First-principles data

GaAlO$_3$ (R32), Si$_{\mathrm{Ga}}$, in the growth regime where the defect forms most readily / r²SCAN with HSE06 band edges / formation energy in the +1 charge state with the Fermi level at the valence band maximum -2.71 eV / formation energy in the 0 charge state with the Fermi level at the valence band maximum 3.28 eV
MgInAlTe$_4$ (I-4), V$_{\mathrm{Mg}}$, in the growth regime where the defect forms most readily / r²SCAN+rVV10 with HSE06 band edges (remark: further charges may be stable) / formation energy in the +4 charge state with the Fermi level at the valence band maximum 1.89 eV / formation energy in the +3 charge state with the Fermi level at the valence band maximum 1.44 eV / formation energy in the +1 charge state with the Fermi level at the valence band maximum 1.13 eV / formation energy in the 0 charge state with the Fermi level at the valence band maximum 1.51 eV / formation energy in the -1 charge state with the Fermi level at the valence band maximum 2.03 eV / formation energy in the -2 charge state with the Fermi level at the valence band maximum 3.12 eV
α-Ga$_4$GeO$_8$, Cl$_{\mathrm{O}}$, Wyckoff 4i, x = 0.35, y = 0, z = 0.54, growth conditions giving the defect its lowest formation energy / r²SCAN with HSE06 band edges (remark: further charges may be stable) / formation energy in the +1 charge state with the Fermi level at the valence band maximum -1.21 eV / formation energy in the -1 charge state with the Fermi level at the valence band maximum 7.21 eV
m-ZrO$_2$, As$_{\mathrm{O}}$, Wyckoff 4e, fractional coordinates (0.43, 0.17, 0.66), defect formation energy minimized over allowed chemical potentials / r²SCAN with HSE06 band edges (remark: further charges may be stable) / formation energy in the +3 charge state with the Fermi level at the valence band maximum -4.23 eV / formation energy in the +2 charge state with the Fermi level at the valence band maximum -1.45 eV / formation energy in the +1 charge state with the Fermi level at the valence band maximum 1.13 eV / formation energy in the 0 charge state with the Fermi level at the valence band maximum 4.62 eV / formation energy in the -1 charge state with the Fermi level at the valence band maximum 7.96 eV
Sn$_2$TeSe$_6$ (C2/m), N$_{\mathrm{Se}}$, Wyckoff 4i, x = 0.17, y = 0, z = 0.09, growth conditions giving the defect its lowest formation energy / r²SCAN+rVV10 with HSE06 band edges / formation energy in the -1 charge state with the Fermi level at the valence band maximum 3.61 eV
Sr$_3$ZnPdO$_6$ (R-3c), Li$_{\mathrm{Zn}}$, in the growth regime where the defect forms most readily / r²SCAN with HSE06 band edges (remark: further charges may be stable) / formation energy in the +1 charge state with the Fermi level at the valence band maximum 0.95 eV / formation energy in the 0 charge state with the Fermi level at the valence band maximum 0.90 eV / formation energy in the -1 charge state with the Fermi level at the valence band maximum 1.62 eV
Na$_2$PdO$_2$ (Immm), Ca$_{\mathrm{Na}}$, in the growth regime where the defect forms most readily / r²SCAN with HSE06 band edges (remark: further charges may be stable) / formation energy in the 0 charge state with the Fermi level at the valence band maximum 1.92 eV
Mg$_2$HgZnSe$_4$ (I-42m), V$_{\mathrm{Hg}}$, in the growth regime where the defect forms most readily / r²SCAN+rVV10 with HSE06 band edges / formation energy in the +2 charge state with the Fermi level at the valence band maximum 1.30 eV / formation energy in the +1 charge state with the Fermi level at the valence band maximum 2.49 eV / formation energy in the 0 charge state with the Fermi level at the valence band maximum 2.72 eV / formation energy in the -1 charge state with the Fermi level at the valence band maximum 2.89 eV / formation energy in the -2 charge state with the Fermi level at the valence band maximum 4.21 eV
MgZnSn$_2$As$_4$ (I-4), Zn$_{\mathrm{Mg}}$, in the growth regime where the defect forms most readily / r²SCAN+rVV10 with HSE06 band edges / formation energy in the 0 charge state with the Fermi level at the valence band maximum 0.00 eV
Mg2CdTe3 (Cc), In on Cd's site, in the growth that favours it most / r²SCAN+rVV10 with HSE06 band edges / formation energy in the +1 charge state with the Fermi level at the valence band maximum -1.12 eV / formation energy in the -1 charge state with the Fermi level at the valence band maximum 3.16 eV
alpha-PtO$_2$ (P6$_3$mc), O$_{\mathrm{i}}$, assuming phase equilibrium with the bulk decomposition products / r²SCAN+rVV10 with HSE06 band edges (remark: further charges may be stable) / formation energy in the 0 charge state with the Fermi level at the valence band maximum 2.29 eV
YOF (P21/c), N on O's site, in the growth that favours it most / r²SCAN with HSE06 band edges / formation energy in the +3 charge state with the Fermi level at the valence band maximum -2.28 eV / formation energy in the +2 charge state with the Fermi level at the valence band maximum -1.34 eV / formation energy in the +1 charge state with the Fermi level at the valence band maximum 0.84 eV / formation energy in the 0 charge state with the Fermi level at the valence band maximum 2.28 eV / formation energy in the -1 charge state with the Fermi level at the valence band maximum 4.80 eV